First-principles data

Calculations on Hg3Zn2STe4 (R3m) with PET-OMAD-S (machine-learned potential) yield a unit cell volume (hexagonal axes) of 902.7 Å³ and a number of formula units Z of 3.